Task: estimate the DFT-PBEsol result for Co2Cu3 in Immm, orthorhombic.
Answer: cell volume V (Z = 2) 109.7 Å³ and volume per atom 10.97 Å³